r2SCAN+rVV10 gives the tantalum nickel selenide TaNiSe3 (P21/m) a resistivity times mean free path along worst axis of 76.3 ×10⁻¹⁶ Ω m².
HSE06 hybrid DFT predicts that GeSeCl2 (Pnna) has a computed band gap of 3.47 eV.
r2SCAN meta-GGA gives intermetallic Sr2PdIn8 (P4/mmm) a states at the Fermi level per eV per atom of its element (Sr 4d) of 0.43, a states at the Fermi level per eV per atom of its element (Pd 4d) of 0.16, a states at the Fermi level per eV per atom of its element (In 5s) of 0.078 and a states at the Fermi level per eV per atom of its element (In 5p) of 0.32.
r2SCAN meta-GGA predicts that Sr2AlO3F (P4/nmm) has a r2SCAN gap without the coupling of 4.07 eV.